First-principles data

Crystal	Symmetry	Theory	Result
Ag$_5$Al$_7$	#25	DFT (r2SCAN)	bulk resistivity times mean free path along the axis where the product is largest 14.3 ×10⁻¹⁶ Ω m²
ScMg2Ni	Cmcm	DFT (r2SCAN)	bulk resistivity times mean free path along the axis where the product is largest 14.7 ×10⁻¹⁶ Ω m²
Nb5VRh2	P-4m2	DFT (r2SCAN)	bulk resistivity times mean free path along the axis where the product is largest 16.5 ×10⁻¹⁶ Ω m²; spin polarisation of the current -25 %
Sc2Al	P63/mmc	DFT (r2SCAN)	bulk resistivity times mean free path along the axis where the product is largest 20.1 ×10⁻¹⁶ Ω m²; spin polarisation of the current 22 %
NiPdS2	P-4m2	DFT (r2SCAN)	bulk resistivity times mean free path along the axis where the product is largest 278 ×10⁻¹⁶ Ω m²
In$_2$RhS$_4$	#74	DFT (r2SCAN)	bulk resistivity times mean free path along the axis where the product is largest 48.1 ×10⁻¹⁶ Ω m²
BaPdIn	#12	DFT (r2SCAN)	bulk resistivity times mean free path along the axis where the product is largest 59.5 ×10⁻¹⁶ Ω m²
La$_3$Ni$_8$Zn	#160	DFT (r2SCAN)	bulk resistivity times mean free path along the axis where the product is largest 52.9 ×10⁻¹⁶ Ω m²
IrCu$_5$	#12	DFT (r2SCAN)	bulk resistivity times mean free path along the axis where the product is largest 11.6 ×10⁻¹⁶ Ω m²; spin polarisation of the current 8 %
YAu$_2$Al$_3$	#12	DFT (r2SCAN)	bulk resistivity times mean free path along the axis where the product is largest 38.7 ×10⁻¹⁶ Ω m²
AgAuTe2Se2	P2/c	r²SCAN+rVV10	bulk resistivity times mean free path along the axis where the product is largest 359 ×10⁻¹⁶ Ω m²
Ni8Pt2Zn	C2/m	DFT (r2SCAN)	bulk resistivity times mean free path along the axis where the product is largest 12.2 ×10⁻¹⁶ Ω m²; spin polarisation of the current 62 %
Ca$_5$MgIn$_6$	#71	DFT (r2SCAN)	bulk resistivity times mean free path along the axis where the product is largest 33.0 ×10⁻¹⁶ Ω m²
Sc2Rh4InGa	P4/mmm	DFT (r2SCAN)	bulk resistivity times mean free path along the axis where the product is largest 38.3 ×10⁻¹⁶ Ω m²
Ti$_3$BO	#63	DFT (r2SCAN)	bulk resistivity times mean free path along the axis where the product is largest 18.0 ×10⁻¹⁶ Ω m²
HfNb2Au6	R-3m	DFT (r2SCAN)	bulk resistivity times mean free path along the axis where the product is largest 29.5 ×10⁻¹⁶ Ω m²
Ho$_6$CoBi$_2$	#189	r²SCAN+rVV10	bulk resistivity times mean free path along the axis where the product is largest 63.1 ×10⁻¹⁶ Ω m²; spin polarisation of the current 53 %
La$_3$NiPd$_2$Sn$_3$	#189	DFT (r2SCAN)	bulk resistivity times mean free path along the axis where the product is largest 83.0 ×10⁻¹⁶ Ω m²
BaMgPd2	R-3m	DFT (r2SCAN)	bulk resistivity times mean free path along the axis where the product is largest 34.1 ×10⁻¹⁶ Ω m²
Ca$_2$Ag$_9$Sn	#166	DFT (r2SCAN)	bulk resistivity times mean free path along the axis where the product is largest 21.3 ×10⁻¹⁶ Ω m²
Sr$_2$Au$_2$Sn$_3$	#63	DFT (r2SCAN)	bulk resistivity times mean free path along the axis where the product is largest 43.8 ×10⁻¹⁶ Ω m²
MnFe$_6$Al$_5$	#65	DFT (r2SCAN)	bulk resistivity times mean free path along the axis where the product is largest 43.6 ×10⁻¹⁶ Ω m²
Y$_2$Ni$_{12}$Si$_7$	#174	DFT (r2SCAN)	bulk resistivity times mean free path along the axis where the product is largest 40.2 ×10⁻¹⁶ Ω m²
V6WRu5	Cmmm	DFT (r2SCAN)	bulk resistivity times mean free path along the axis where the product is largest 9.53 ×10⁻¹⁶ Ω m²; spin polarisation of the current 22 %